Mg2Pd2InGa in Pmc2_1 by r²SCAN => unscreened Drude plasma energy 5.36 eV, smallest principal Drude plasma energy ħω_p 4.43 eV, energy of the lowest plasmon mode 11.93 eV, −ε′/ε″ (633 nm) 0.58, solar absorptance of an opaque sample 30 %, fraction of daylight transmitted by a 10-nm-thick film 27 %
Ta2CrFe in Cmcm by r²SCAN => unscreened Drude plasma energy 2.65 eV, smallest principal Drude plasma energy ħω_p 2.42 eV, energy of the lowest plasmon mode 20.95 eV, solar absorptance of an opaque sample 39 %, fraction of daylight transmitted by a 10-nm-thick film 15 %, width of the hyperbolic region 0.00 eV
La4Y3S8 in C2/m by r2SCAN+rVV10 => unscreened Drude plasma energy 3.74 eV, smallest principal Drude plasma energy ħω_p 3.67 eV, energy of the lowest plasmon mode 2.05 eV, width of the transparency window above the plasmon 0.00 eV, −ε′/ε″ (633 nm) 0.42, solar absorptance of an opaque sample 47 %
HgGeSe in P2_1/m by r2SCAN+rVV10 => unscreened Drude plasma energy 3.18 eV, smallest principal Drude plasma energy ħω_p 2.42 eV, energy of the lowest plasmon mode 14.84 eV, solar absorptance of an opaque sample 48 %, fraction of daylight transmitted by a 10-nm-thick film 19 %, width of the hyperbolic region 0.07 eV
Ba2CaPtO6 in Fm-3m by r²SCAN => unscreened Drude plasma energy 1.12 eV, energy of the lowest plasmon mode 0.74 eV, width of the transparency window above the plasmon 0.00 eV, solar absorptance of an opaque sample 79 %, fraction of daylight transmitted by a 10-nm-thick film 86 %, absorptive part ε_2 of the interband dielectric function averaged from 800 to 2500 nm 3.3
Sc6Pd5In in Immm by r²SCAN => unscreened Drude plasma energy 4.71 eV, smallest principal Drude plasma energy ħω_p 4.12 eV, energy of the lowest plasmon mode 11.88 eV, −ε′/ε″ (633 nm) 0.49, solar absorptance of an opaque sample 40 %, fraction of daylight transmitted by a 10-nm-thick film 55 %
Gd2Ir2Be in Immm by r²SCAN => unscreened Drude plasma energy 4.24 eV, smallest principal Drude plasma energy ħω_p 3.22 eV, energy of the lowest plasmon mode 13.38 eV, solar absorptance of an opaque sample 47 %, fraction of daylight transmitted by a 10-nm-thick film 30 %, width of the hyperbolic region 0.00 eV
Ni2CuZn4 in I4/mmm by r²SCAN => unscreened Drude plasma energy 5.69 eV, smallest principal Drude plasma energy ħω_p 4.32 eV, energy of the lowest plasmon mode 13.26 eV, −ε′/ε″ (633 nm) 0.30, solar absorptance of an opaque sample 32 %, fraction of daylight transmitted by a 10-nm-thick film 29 %
LaRhIn in C2/m by r²SCAN => unscreened Drude plasma energy 2.92 eV, smallest principal Drude plasma energy ħω_p 2.38 eV, energy of the lowest plasmon mode 13.10 eV, solar absorptance of an opaque sample 47 %, fraction of daylight transmitted by a 10-nm-thick film 26 %, width of the hyperbolic region 0.00 eV
V2MoIn in P4/mmm by r²SCAN => unscreened Drude plasma energy 1.95 eV, smallest principal Drude plasma energy ħω_p 1.34 eV, energy of the lowest plasmon mode 15.97 eV, solar absorptance of an opaque sample 44 %, fraction of daylight transmitted by a 10-nm-thick film 13 %, width of the hyperbolic region 0.00 eV
Hf3Rh2CuGaAl2 in Amm2 by r²SCAN => unscreened Drude plasma energy 3.48 eV, smallest principal Drude plasma energy ħω_p 1.61 eV, energy of the lowest plasmon mode 17.19 eV, solar absorptance of an opaque sample 42 %, fraction of daylight transmitted by a 10-nm-thick film 20 %, width of the hyperbolic region 0.37 eV
Nb2VIn in P4/mmm by r²SCAN => unscreened Drude plasma energy 3.79 eV, smallest principal Drude plasma energy ħω_p 2.54 eV, energy of the lowest plasmon mode 17.48 eV, solar absorptance of an opaque sample 42 %, fraction of daylight transmitted by a 10-nm-thick film 15 %, width of the hyperbolic region 0.00 eV
Rh5ZnAl4 in P4/mmm by r²SCAN => unscreened Drude plasma energy 4.47 eV, smallest principal Drude plasma energy ħω_p 4.24 eV, energy of the lowest plasmon mode 19.85 eV, solar absorptance of an opaque sample 46 %, fraction of daylight transmitted by a 10-nm-thick film 28 %, width of the hyperbolic region 0.00 eV
Y3Mg7Ir4 in C2/m by r²SCAN => unscreened Drude plasma energy 3.28 eV, smallest principal Drude plasma energy ħω_p 2.80 eV, energy of the lowest plasmon mode 13.66 eV, −ε′/ε″ (633 nm) 0.22, solar absorptance of an opaque sample 38 %, fraction of daylight transmitted by a 10-nm-thick film 23 %
TiRh3Zn2 in Cmmm by r²SCAN => unscreened Drude plasma energy 3.59 eV, smallest principal Drude plasma energy ħω_p 3.27 eV, energy of the lowest plasmon mode 13.26 eV, solar absorptance of an opaque sample 45 %, fraction of daylight transmitted by a 10-nm-thick film 21 %, width of the hyperbolic region 0.00 eV
TiCuSn in P6_3/mmc by r²SCAN => unscreened Drude plasma energy 2.26 eV, smallest principal Drude plasma energy ħω_p 1.52 eV, energy of the lowest plasmon mode 15.31 eV, solar absorptance of an opaque sample 50 %, fraction of daylight transmitted by a 10-nm-thick film 32 %, width of the hyperbolic region 0.00 eV
Cu3Sn in Cmcm by r²SCAN => unscreened Drude plasma energy 6.60 eV, smallest principal Drude plasma energy ħω_p 6.07 eV, energy of the lowest plasmon mode 15.04 eV, −ε′/ε″ (633 nm) 0.02, solar absorptance of an opaque sample 30 %, fraction of daylight transmitted by a 10-nm-thick film 22 %
Sr2NiPt3Si4 in P-4m2 by r²SCAN => unscreened Drude plasma energy 4.67 eV, smallest principal Drude plasma energy ħω_p 2.83 eV, energy of the lowest plasmon mode 16.23 eV, −ε′/ε″ (633 nm) 0.63, solar absorptance of an opaque sample 36 %, fraction of daylight transmitted by a 10-nm-thick film 38 %
YSc2Au4Zn in R-3m by r²SCAN => unscreened Drude plasma energy 3.50 eV, smallest principal Drude plasma energy ħω_p 3.31 eV, energy of the lowest plasmon mode 11.94 eV, −ε′/ε″ (633 nm) 0.90, solar absorptance of an opaque sample 36 %, fraction of daylight transmitted by a 10-nm-thick film 40 %
ZrPd8Ga2 in C2/m by r²SCAN => unscreened Drude plasma energy 3.70 eV, smallest principal Drude plasma energy ħω_p 3.22 eV, −ε′/ε″ (633 nm) 0.00, solar absorptance of an opaque sample 39 %, fraction of daylight transmitted by a 10-nm-thick film 21 %, width of the hyperbolic region 0.00 eV
V2WCr in F-43m by r²SCAN => unscreened Drude plasma energy 7.07 eV, energy of the lowest plasmon mode 11.11 eV, solar absorptance of an opaque sample 36 %, fraction of daylight transmitted by a 10-nm-thick film 15 %, absorptive part ε_2 of the interband dielectric function averaged from 800 to 2500 nm 28
Sr2ZnAl4Si3 in P-4m2 by r²SCAN => unscreened Drude plasma energy 5.09 eV, smallest principal Drude plasma energy ħω_p 1.59 eV, energy of the lowest plasmon mode 13.57 eV, solar absorptance of an opaque sample 40 %, fraction of daylight transmitted by a 10-nm-thick film 19 %, width of the hyperbolic region 0.29 eV
BaPtIn3 in P4/nmm by r²SCAN => unscreened Drude plasma energy 4.30 eV, smallest principal Drude plasma energy ħω_p 2.89 eV, energy of the lowest plasmon mode 10.93 eV, −ε′/ε″ (633 nm) 0.33, solar absorptance of an opaque sample 39 %, fraction of daylight transmitted by a 10-nm-thick film 26 %
ScNbGaC in P-6m2 by r²SCAN => unscreened Drude plasma energy 3.87 eV, smallest principal Drude plasma energy ħω_p 1.29 eV, energy of the lowest plasmon mode 15.76 eV, −ε′/ε″ (633 nm) 0.04, solar absorptance of an opaque sample 46 %, fraction of daylight transmitted by a 10-nm-thick film 26 %
CeTcAsN in P4/nmm by r²SCAN => unscreened Drude plasma energy 2.55 eV, smallest principal Drude plasma energy ħω_p 0.51 eV, energy of the lowest plasmon mode 16.77 eV, solar absorptance of an opaque sample 54 %, fraction of daylight transmitted by a 10-nm-thick film 30 %, width of the hyperbolic region 0.01 eV
Fe3Rh4Zn in Pmmm by r²SCAN => unscreened Drude plasma energy 4.66 eV, smallest principal Drude plasma energy ħω_p 4.39 eV, solar absorptance of an opaque sample 41 %, fraction of daylight transmitted by a 10-nm-thick film 15 %, width of the hyperbolic region 0.00 eV, absorptive part ε_2 of the interband dielectric function averaged from 800 to 2500 nm 23
Nb2CrMn3 in R-3m by r²SCAN => unscreened Drude plasma energy 3.35 eV, smallest principal Drude plasma energy ħω_p 3.18 eV, energy of the lowest plasmon mode 9.85 eV, solar absorptance of an opaque sample 40 %, fraction of daylight transmitted by a 10-nm-thick film 15 %, width of the hyperbolic region 0.00 eV
ZrNi3P2 in C2/m by r²SCAN => unscreened Drude plasma energy 2.44 eV, smallest principal Drude plasma energy ħω_p 1.99 eV, energy of the lowest plasmon mode 20.40 eV, solar absorptance of an opaque sample 47 %, fraction of daylight transmitted by a 10-nm-thick film 25 %, width of the hyperbolic region 0.00 eV
RhPtSn2 in P-3m1 by r²SCAN => unscreened Drude plasma energy 7.13 eV, smallest principal Drude plasma energy ħω_p 5.39 eV, energy of the lowest plasmon mode 15.19 eV, −ε′/ε″ (633 nm) 0.93, solar absorptance of an opaque sample 36 %
Mn3SiC in Cmcm by r²SCAN => unscreened Drude plasma energy 3.27 eV, smallest principal Drude plasma energy ħω_p 2.40 eV, energy of the lowest plasmon mode 21.95 eV, solar absorptance of an opaque sample 46 %, fraction of daylight transmitted by a 10-nm-thick film 24 %, width of the hyperbolic region 0.00 eV
SrMgIrZn2 in P4/mmm by r²SCAN => unscreened Drude plasma energy 4.72 eV, smallest principal Drude plasma energy ħω_p 4.59 eV, energy of the lowest plasmon mode 12.07 eV, solar absorptance of an opaque sample 56 %, fraction of daylight transmitted by a 10-nm-thick film 47 %, width of the hyperbolic region 0.00 eV
Mg2Co5GaB2 in P4/mbm by r²SCAN => unscreened Drude plasma energy 3.46 eV, smallest principal Drude plasma energy ħω_p 2.74 eV, energy of the lowest plasmon mode 16.40 eV, −ε′/ε″ (633 nm) 0.01, solar absorptance of an opaque sample 46 %, fraction of daylight transmitted by a 10-nm-thick film 31 %